First-principles data

r²SCAN+rVV10 gives F3 O1 Ta1 (P4₂/mnm, no. 136) a hole effective mass along c of 0.60 m_0.
r²SCAN+rVV10 with HSE06 band edges predicts that Fm-3m Li2Te(111) on I4/mmm La2O2Te(102), fit 4 has a valence-band offset (Li₂Te minus La₂O₂Te) of -0.188 eV and a conduction-band offset (Li₂Te minus La₂O₂Te) of 0.115 eV.